Simulation summary

- romarchite (SnO), temperature: 300: Boltzmann equation in r2SCAN+rVV10 mean relative phonon linewidth at room temperature (dispersion-corrected r2SCAN) 4.1 %, relative coherence contribution to the lattice thermal conductivity at room temperature (BTE, r2SCAN) 2.55 %
- InK5Se4 (space group Pbca, orthorhombic), temperature: 300: Boltzmann equation in r2SCAN+rVV10 mean relative phonon linewidth at room temperature (dispersion-corrected r2SCAN) 5.6 %, proportion of κ_lat due to interband phonon tunnelling at room temperature (r2SCAN with vdW interactions) 62 %